compound; symmetry; system; method; remark; result
Ba3Cu; #63; -; r2SCAN+rVV10; -; "mean Bader charge on barium atoms 0.57 e; mean Bader charge on copper atoms -1.72 e"
YMg8Ag4; I4/mmm; -; r2SCAN; -; "Re ε_r at 633 nm wavelength -9.7; Im(ε) at 633 nm 11"
AgAu2V3O12; C2/c; -; r2SCAN; -; ΔH_f -1.45 eV/atom
amorphous MgAl2O4; -; interstitial F, mean over sites; HSE06; "this method missed its lab check; a learned potential made the glass"; "vertical (Franck–Condon) 0 → -1 transition level above the VBM 3.49 eV; unrelaxed charge transition level, energy below E_CBM, 0 → -1 in the 0 geometry 1.65 eV"
CdSiS3; #148; -; rVV10; -; electron band mass 0.11 mₑ
In2MoO4(TeO3)2; #14; substitutional Pr impurity at the In site, site 4e, (x, y, z) = (0.03, 0.21, 0.19), μ limit with the lowest defect E_form; r2SCAN+rVV10 with HSE06 band edges; -; ΔE_f(q = +2) with the Fermi energy at the VBM -2.10 eV
VCo2NiSi5 (100) surface; #44; 7.5 Å thick; PBEsol; -; specific surface energy 2.07 J/m^2
La2CuPdO6; #14; -; PBEsol+U; -; highest polar LO phonon frequency 624 cm^-1
La2RhPd3Sn2; #156; -; r2SCAN; -; "interband ε_2 at 3 eV 9.2; interband ε_2 at 5 eV 8.1"
Ba3Ga2Sn2; Immm; -; r2SCAN; -; D(E_F) 0.32 per eV per atom
Fm-3m LaP(100) on P3121 Te(10-10); -; -; r2SCAN+rVV10; -; "separation work 0.56 J/m^2; shortest film–substrate distance 2.44 Å; interface dipole (ID) -0.88 eV"
rhombohedral BTO; -; -; r2SCAN; signs depend on the cell's orientation; "electronic contribution to the Pockels coefficient r33 -3.46 pm/V; electronic contribution to the Pockels coefficient r51 -1.17 pm/V; electronic contribution to the Pockels coefficient r13 -1.07 pm/V; electronic contribution to the Pockels coefficient r22 -0.16 pm/V"
In4B3P6Sb; R3m; -; PET-OMat-S (machine-learned potential); without LO-TO splitting; highest phonon wavenumber at q = 0 (without LO–TO splitting) 695 cm^-1
Ni8Pt; I4/mmm; -; r2SCAN; -; interband ε_2 averaged over 800–2500 nm 34
SrCaCr2O8; #119; -; r2SCAN; signs depend on the cell's orientation; "piezoelectric coefficient d15 3.9 pC/N; piezoelectric coefficient d31 0.3 pC/N"
CrCo5Pt6; #71; -; r2SCAN; -; "plasma energy 4.67 eV; √⟨v_F²⟩ 4.08 ×10⁵ m/s; product of electrical resistivity ρ and carrier mean free path λ 11.7 ×10⁻¹⁶ Ω m²; lowest Drude plasma frequency 4.27 eV; largest principal value of ω_p 5.03 eV; ρλ product along the best axis 10.1 ×10⁻¹⁶ Ω m²"
LaZnAl2; #62; -; r2SCAN; -; "d_NN(Zn–Al) 2.49 Å; d_NN(La–Zn) 3.24 Å"
In4Al2NP5; #6; -; HSE06; -; cell volume per atom 22.0 Å³ per atom
Fe2VS3; #11; -; r2SCAN+rVV10; -; "valence-band density-of-states effective mass 2.8 mₑ; N_V (300 K) 1.1e+20 per cm³; VB1–VB2 splitting in the spin channel of the VBM 0.15 eV"
TaPd9Ga2; #123; neutral Pd-on-Ga antisite defect, periodic cell with 48 atoms; v2-sregTM; -; electronic DOS in a window of about ±0.4 eV centered on the Fermi energy 0.581 states/eV per atom
MoS2; P63/mmc; Ti migration by the interstitial mechanism, bulk 2H, charge +2, unpaired electrons: 2; HSE06; r2SCAN's barrier changed by -0.16 eV from the smaller supercell to the larger, so it may not be converged in the cell's size; (0 0 1) in-plane migration barrier 1.07 eV
YHf2F11; #72; -; r2SCAN + SOC; -; "energy separation of the spin-split valence bands 0.00 meV; valence-band spin-splitting coefficient α 0.00 eV Å; spin-splitting energy ΔE (CB) 0.00 meV; coefficient α of the linear-in-k spin splitting in the conduction band 0.00 eV Å"
RbGaSbH; #156; -; r2SCAN+rVV10; -; "d_NN(Ga–H) 1.62 Å; d_NN(Ga–Sb) 2.68 Å; d_NN(Rb–H) 2.70 Å"
V5MoSi2; #115; -; PBEsol+DMFT; -; "largest long-lived d-shell local moment in the paramagnetic state 0.254 μB; maximum instantaneous local moment of a d shell 1.861 μB; quasiparticle mass renormalisation 1.258"